Calculated properties

Calculations on La₄As₃F [Cmmm] with r2SCAN+rVV10 yield a ⟨q_Bader⟩(La) of 1.56 e, a ⟨q_Bader⟩(As) of -1.78 e and a ⟨q_Bader⟩(F) of -0.91 e.
Calculations on Hg₂MgTe₃ [Cc] with r2SCAN+rVV10 yield a 5d-projected electron count per Hg site in the occupied bands of 10, a normalized first moment of the occupied Hg 5d projected density of states about the VBM of -6.72 eV, a 5s-projected electron count per Te site in the occupied bands of 1.9, a normalized first moment of the occupied Te 5s projected density of states about the VBM of -10.97 eV, a 5p-projected electron count per Te site in the occupied bands of 5.0 and a normalized first moment of the occupied Te 5p projected density of states about the VBM of -2.08 eV.